Calculated properties

| compound | space group | case | method | remark | result |
|---|---|---|---|---|---|
| Tl3SBr | C2/m, #12 | - | HSE06 | - | calculated min. direct gap 1.49 eV; calculated band gap including spin-orbit coupling 0.86 eV; calculated lowest direct bandgap including spin-orbit interaction 1.36 eV |
| Sc2Zr4Ga3N3 | C2/c, #15 | - | r2SCAN | - | 3d-projected local density of states at the Fermi level per eV per scandium atom 0.33; 4d-projected local density of states at the Fermi level per eV per zirconium atom 0.41; 4s-projected local density of states at the Fermi level per eV per gallium atom 0.019; 4p-projected local density of states at the Fermi level per eV per gallium atom 0.14; 2p-projected local density of states at the Fermi level per eV per nitrogen atom 0.027 |
| Er2NCl3 | C2/m, #12 | - | r2SCAN+rVV10 shifted to the HSE06 gap | - | long-wavelength refractive index 1.99; optical dielectric constant 3.97; refractive index at 589 nm 2.04; Δn(λ → ∞) 0.054; birefringence (λ = 589 nm) 0.061; Vd 29 |
| V2WRu | P4/mmm, #123 | - | r2SCAN | - | imaginary part of the dielectric constant due to interband transitions at 3 eV 26; imaginary part of the dielectric constant due to interband transitions at 5 eV 15 |
| CaAgF5 | P-1 | - | r2SCAN | - | formation energy relative to the convex hull 60 meV atom⁻¹; E_coh per atom 3.79 eV atom⁻¹; mass density 4.04 g/cm^3 |
| KMgP3O9 | P-6c2 | interstitial Mg | HSE06 | further charges may be stable | double donor level (+/2+) above Ev 5.32 eV; double donor level (+/2+) below Ec 1.69 eV |
| Y2Rh5InGe2 | P4/mbm, #127 | - | r2SCAN | - | unscreened intraband plasma energy 3.20 eV; minimum principal-axis bare plasma energy ħω_p,min 1.63 eV; lowest plasmon frequency 13.40 eV; localised surface plasmon Q factor (−ε1/ε2) for 633 nm light 0.01; total solar absorptance of an opaque surface 45 %; T_vis of a 10 nm film 28 % |
| CoNiSi | Pnma, #62 | - | PBEsol+DMFT at 600 K with a fixed double counting | - | smaller of the magnetic-ion shares of the valence and conduction band edge states in DMFT, taken as 0 when no gap exists or a wide band sets it 0.00 %; DMFT average long-lived local moment per Co atom 0.29 μB |
| Lu2Co12P7 | P-6 | - | r2SCAN | - | Drude plasma energy ħΩ_p 1.35 eV; root-mean-square Fermi velocity 1.47 ×10⁵ m/s; resistivity–mean free path product (ρλ) 42.5 ×10⁻¹⁶ Ω m²; lowest plasma frequency ωp 1.06 eV; plasma frequency along the direction where it is highest 1.79 eV; ρλ along the most favorable axis 23.1 ×10⁻¹⁶ Ω m² |
| Cu2ZnSnTe2Se2 | Fmm2, #42 | at 300 K | r2SCAN+rVV10 | - | upper cut-off frequency enclosing 50% of the integrated spectral thermal conductivity κ(ω) 33 cm-1; upper cut-off frequency enclosing 90% of the integrated spectral thermal conductivity κ(ω) 71 cm-1 |
| ErHP4O12 | P21/c, #14 | - | r2SCAN | - | effective electron mass at 8° to the c direction 0.57 mₑ; electron effective mass perpendicular to that direction 0.54 mₑ |
| AgRhSe2 | R-3m, #166 | - | PET-OMAD-S (machine-learned potential) | - | Voigt–Reuss–Hill shear modulus 8.98 GPa; Hill Young's modulus EH 26.00 GPa; C11 108.0 GPa; C12 72.65 GPa; C13 73.33 GPa; C33 95.66 GPa |